Within PET-OMat-S (machine-learned potential), Co7Ni (space group Pmm2) is found to have a cell volume of 86.32 Å³ and a number of formula units Z of 1. LaN2 (space group C2/c) was studied in PBE, where its unit cell volume (Z = 4) equals 177.8 Å³. Ga2TeS4 (space group #12) was studied in r2SCAN+D3(BJ), where its unit-cell volume (Z = 2) equals 328.7 Å³. ZnB4In (space group #47) was studied in r2SCAN, where its volume of the conventional unit cell equals 61.19 Å³ and its number of atoms in the cell equals 6. TlHg2RhF6 (space group #2) was studied in r2SCAN, where its conventional cell volume equals 167.4 Å³ and its number of atoms in the cell equals 10. Within MACE-MPA-0+D3(BJ) (machine-learned potential), BaCaTi2O6 (space group #25) is found to have a cell volume of 123.5 Å³ and a number of formula units Z of 1. Within r2SCAN, Mg3GaN (space group #221) is found to have a unit-cell volume of 76.95 Å³ and a number of atoms in the cell of 5. Within r2SCAN, ZrCu2Zn (space group #225) is found to have a unit-cell volume of 233.8 Å³, a number of atoms in the cell of 16 and a volume per atom of 14.61 Å³. Within r2SCAN, SrPtSe2 (space group #148) is found to have a volume of the conventional unit cell (hexagonal axes, Z = 18) of 1814 Å³. Within LDA, SrCaZr2O6 (space group #44) is found to have a unit-cell volume of 260.4 Å³, a number of atoms in the cell of 20 and a volume per atom of 13.02 Å³. Lu5In3 (space group P63/mcm) was studied in vdW-DF-cx, where its unit-cell volume equals 416.0 Å³ and its number of atoms in the cell equals 16. Within r2SCAN, Au2Cr3Hf4Si3O24 (space group #1) is found to have a cell volume V of 1116 Å³ and a number of formula units Z of 2.